Calculated properties

According to PBEsol, TaPt [P4/nmm, No. 129] has a unit cell volume of 65.74 Å³ and a number of formula units Z of 2. According to r2SCAN+rVV10, Ti6O11(OH)2 [C2/m] has a conventional cell volume of 501.9 Å³ and a number of formula units Z of 2.